DFT results

r²SCAN+rVV10 gives C14H13Cl2NO4 in P-1, #2 a me* of 7.80 m₀.